r²SCAN+rVV10 gives orthorhombic PdCs₂Sb₂ (Cmcm) (at 300 K) a κL along a in a single 100 nm grain of 0.29 W/m-K, an intragranular κ_lat along the b axis (grain size 100 nm) of 0.22 W/m-K and a lattice thermal conductivity κL of an individual 100 nm crystallite along the c axis of 0.48 W/m-K.
r²SCAN+rVV10 gives orthorhombic FeBa₃S₅ (Pnma) (at 300 K) (remark: metallic, and in good metals electrons carry most of the heat; the lattice part leaves out scattering by electrons, so may be too high) a κL along a in a single 100 nm grain of 0.50 W/m-K, an intragranular κ_lat along the b axis (grain size 100 nm) of 0.66 W/m-K and a lattice thermal conductivity κL of an individual 100 nm crystallite along the c axis of 0.47 W/m-K.
r²SCAN gives tetragonal SnMg₂GeP₄ (I4̄) (at 600 K) a κL along a in a single 100 nm grain of 4.3 W/m-K, an intragranular κ_lat along the b axis (grain size 100 nm) of 4.3 W/m-K and a lattice thermal conductivity κL of an individual 100 nm crystallite along the c axis of 4.5 W/m-K.
r²SCAN+U predicts that triclinic WCr₂F₈ (P1̄) (at 300 K) has a κL along a in a single 100 nm grain of 3.2 W/m-K, an intragranular κ_lat along the b axis (grain size 100 nm) of 1.4 W/m-K and a lattice thermal conductivity κL of an individual 100 nm crystallite along the c axis of 2.0 W/m-K.
r²SCAN gives orthorhombic calcium metaborate (Pbcn) (at 300 K) a lattice thermal conductivity κL of an individual 100 nm crystallite along the c axis of 1.8 W/m-K.